formula & space group & functional & conventional cell volume [Å³] & number of atoms in the cell \\
\hline
Lu3AuN & Pm-3m, No. 221 & GGA-PBE & 99.30 & 5 \\